DFT results

| Crystal | Space group | System | Functional | Result |
|---|---|---|---|---|
| Bi2AsS2 | C2/m | chlorine atom occupying a sulfur lattice site (Cl(S)), Wyckoff position 4i (0.47, 0, 0.76), at the chemical potential limit that most favours the defect | r2SCAN+rVV10 with HSE06 band edges | formation energy at the VBM for charge state +1 -0.12 eV; formation energy at the VBM for charge state 0 0.55 eV; formation energy at the VBM for charge state -1 1.88 eV |
| chalcopyrite-type ZnSnSb2 | - | aluminum atom occupying a tin lattice site (Al(Sn)), at the defect's most favorable μ limit | r2SCAN+rVV10 with HSE06 band edges | formation energy at the VBM for charge state 0 0.19 eV; formation energy at the VBM for charge state -1 0.20 eV |